Within r2SCAN+rVV10, triclinic SbPbF$_{7}$ in P$\bar{1}$ is found to have a unit-cell volume (18 atoms) of 243.1 Å³.
Within PBEsol, Sr2ZrRuO6 in I4/m is found to have a unit cell volume (Z = 2) of 255.8 Å³.
Within MEAM (force field), Mn2Fe2Co in R3m is found to have a cell volume V (hexagonal axes, 15 atoms) of 177.9 Å³ and a volume per atom of 11.86 Å³.
Within PBEsol, cubic TiCo$_{2}$Be in Fm$\bar{3}$m is found to have a conventional cell volume of 168.2 Å³, a number of formula units Z of 4 and a volume per atom of 10.51 Å³.